We ran r²SCAN on an orthorhombic Pr3Mn4Sn4(001) slab (No. 71) (outermost layer Pr, subsurface 2 Mn) and found that its work function is 3.1 eV.
When a perovskite-type YRh3B(110) slab is calculated with GGA-PBEsol, the work function is 4.2 eV.